Simulation summary

| crystal | space group | case | functional | result |
|---|---|---|---|---|
| Sc₅SbSe₅(001) slab | #12 | outermost layer a half layer of Se, subsurface Sc and Se | DFT-r2SCAN | surface energy 0.7 J m⁻² |
| thorium oxysulfide | #129 | - | r2SCAN shifted to the HSE06 gap | computed E_onset − E_g 1.35 eV; direct absorption edge (α = 10 μm⁻¹) 4.09 eV; direct optical absorption coefficient α at λ = 589 nm 0.00 per μm; photovoltaic efficiency limit of a 0.5 μm film from direct optical transitions 1.5 % |
| C₇H₁₆F₃NO₃S | #2 | - | r2SCAN+rVV10 | compression modulus 10 GPa |
| Ag₆TaF₁₂ | #148 | - | DFT-r2SCAN | Ag-projected ⟨ω_ph⟩ 89 cm^-1; Ta-projected ⟨ω_ph⟩ 165 cm^-1; F-projected ⟨ω_ph⟩ 243 cm^-1 |
| Zn₃Te₂Se | #9 | point defect N_Se, under the most favorable growth conditions for the defect | r2SCAN+rVV10 with HSE06 band edges | defect formation energy at mid-gap 1.35 eV |
| RbHS₂O₇ | #14 | - | DFT-r2SCAN | E_g (r2SCAN, no SOC) 6.25 eV |
| SrNi₂Al₉ | #191 | point defect Cu_Ni, substituted fraction x = 1/12 | DFT-PBEsol | energy of substitution 1.6 eV |
| BiSb₃S₆ | #11 | point defect V_Bi×, Bi-rich limit | r2SCAN+rVV10 | unrelaxed defect formation energy 4.08 eV |